Simulation summary

With GGA-PBEsol, we obtain for C$_2$HfZr (R$\bar{3}$m, no. 166) a cell volume V (hexagonal axes) of 149.6 Å³, a number of atoms in the cell of 12 and a volume per atom of 12.47 Å³. With SevenNet-0 (machine-learned potential), we obtain for Ca$_2$O$_6$ScTa (P4/mmm, no. 123) a cell volume V of 132.0 Å³ and a number of formula units Z of 1. Calculations on WMoO6 (P4mm) with r²SCAN yield a cell volume V of 112.3 Å³, a number of formula units Z of 1 and a volume per atom of 14.04 Å³. Calculations on AuCuAl2 (P3m1) with r²SCAN yield a cell volume V (4 atoms) of 60.94 Å³.